Computed values

| Formula | Space group | Case | Theory | Remark | Result |
|---|---|---|---|---|---|
| TaMoMn4 | F-43m | - | r2SCAN | - | ε2 at 3 eV excluding the intraband (Drude) term 23; ε2 at 5 eV excluding the intraband (Drude) term 12 |
| monoclinic Co7Rh3 | C2/m | - | r2SCAN | - | NN Co–Rh separation 2.52 Å; minimum Co–Co interatomic distance 2.53 Å |
| tetragonal CuCd2AlS4 | I-4 | - | PBEsol | - | bulk modulus 74 GPa |
| monoclinic Ni2GaS3 | Cc | - | r2SCAN | - | E_f -0.57 eV/atom |
| MgTi4(PO4)6 | R-3 | - | r2SCAN | - | hydrostatic pressure coefficient of the energy gap 34.4 meV/GPa; calculated dE_g/d ln V -3.69 eV; calculated rate of change of the minimum vertical gap with the natural logarithm of volume -3.62 eV; B 107 GPa |
| (001)-oriented triclinic BaSc2(SeO3)4 surface | P-1 | half a layer of BaSc termination above 2 O, from the bulk band edges | r2SCAN | - | surface electron affinity χ 1.33 eV |
| MgZnScAlS5 | P3m1 | (0001) surface | r2SCAN+rVV10 | may be polar | surface energy 0.35 J m-2 |
| tetragonal Pt2CuAl | P4/mmm | - | r2SCAN + spin-orbit coupling | The undoped crystal's own electrons and holes change the coefficient by 10 μV/K or more up to 10²¹ per cm³ at 300 K, up to 10²¹ at 600 K and up to 10²¹ at 900 K, and the second set's often at heavier doping and lower temperature too. Those values hang on the overlap, and on giving electrons and holes the same relaxation time | σa/τ (undoped, 300 K) 270 ×10¹⁸ per Ω m s; σa/τ (undoped, 600 K) 270 ×10¹⁸ per Ω m s; σa/τ (undoped, 900 K) 270 ×10¹⁸ per Ω m s; intrinsic σ/τ along c at room temperature 500 ×10¹⁸ per Ω m s; intrinsic σ/τ along c at 600 K 500 ×10¹⁸ per Ω m s; intrinsic σ/τ along c at 900 K 510 ×10¹⁸ per Ω m s |
| Tb3Pt2Ga9 | Immm | - | r2SCAN | - | absorption cross section per unit volume of a small sphere in water from 400 to 700 nm 12 μm²/μm³; absorption cross section per unit volume of a small sphere in water from 700 to 1350 nm 4.3 μm²/μm³ |
| VCr2Si | P42/mmc | - | r2SCAN | - | real part of the dielectric function at 633 nm 0.47; imaginary part of the dielectric constant at a wavelength of 633 nm 40 |
| ZB GaAs | - | Zn-vacancy pair (Zn_Ga–V_As) | HSE06 | the host may rearrange around Zn_Ga–v_As(-2) | metastable (-/2-) double acceptor level above the valence band 1.11 eV; metastable (-/2-) double acceptor level below the conduction band 0.24 eV |
| Fm-3m LiBr(110) on Fd-3m MgSc2S4(110), fit 2 | - | - | r2SCAN+rVV10 with HSE06 band edges | - | VBO (LiBr relative to MgSc2S4) -0.371 eV; CBO (LiBr relative to MgSc2S4) 3.15 eV |
| tetragonal BaTe2 | I4/mcm | mobile holes (h⁺) | HSE06 + spin-orbit coupling | - | peak relaxation-time-normalized power factor at room temperature 3.8 ×10¹⁰ W/(m K² s); peak relaxation-time-normalized power factor at 600 K 11 ×10¹⁰ W/(m K² s); peak relaxation-time-normalized power factor at 900 K 21 ×10¹⁰ W/(m K² s) |
| AuBiTe | C2/c | - | PBEsol0 | - | cell volume per atom 28.0 Å^3/atom |
| indium β-alumina (InAl11O17) | - | n-type carriers | HSE06 + spin-orbit coupling | - | S (900 K, doping 1e+18 cm⁻³) -732 μV/K; S (900 K, doping 1e+19 cm⁻³) -534 μV/K; S (900 K, doping 1e+20 cm⁻³) -335 μV/K; S (900 K, doping 1e+21 cm⁻³) -133 μV/K |
| trigonal La3Ga5TaO14 | P321 | - | r2SCAN | - | real part of the dielectric function at 633 nm 2.9; imaginary part of the dielectric constant at a wavelength of 633 nm 0.66 |